DFT results

| formula | symmetry | method | result |
|---|---|---|---|
| CeCrOS2 | C2/m, no. 12 | DFT (r2SCAN) | total magnetic moment per formula unit 4.0 μB |
| Zn(OH)2 (zinc dihydroxide) | Cmc2_1, no. 36 | r2SCAN+rVV10 | net magnetic moment 0.00 μB per formula unit |